[r²SCAN] CaLaAlO4 (No. 107): phonon free energy at 50 K = 64 meV per atom, phonon free energy at 100 K = 63 meV per atom, phonon free energy at 200 K = 54 meV per atom, phonon free energy at 298 K = 37 meV per atom, phonon free energy at 600 K = -50 meV per atom, phonon free energy at 1000 K = -222 meV per atom
[r²SCAN] CeCu2In (No. 225): phonon free energy at 50 K = 18 meV per atom, phonon free energy at 100 K = 12 meV per atom, phonon free energy at 200 K = -17 meV per atom, phonon free energy at 298 K = -57 meV per atom, phonon free energy at 600 K = -224 meV per atom, phonon free energy at 1000 K = -505 meV per atom
[r²SCAN+rVV10] CdAlCl4 (No. 2): phonon free energy at 50 K = 34 meV per atom, phonon free energy at 100 K = 28 meV per atom, phonon free energy at 200 K = 4 meV per atom, phonon free energy at 298 K = -30 meV per atom, phonon free energy at 600 K = -175 meV per atom, phonon free energy at 1000 K = -426 meV per atom
[r²SCAN+rVV10] Cd4Te3Se (R3m): phonon free energy at 50 K = 17 meV per atom, phonon free energy at 100 K = 9 meV per atom, phonon free energy at 200 K = -23 meV per atom, phonon free energy at 298 K = -66 meV per atom, phonon free energy at 600 K = -244 meV per atom, phonon free energy at 1000 K = -539 meV per atom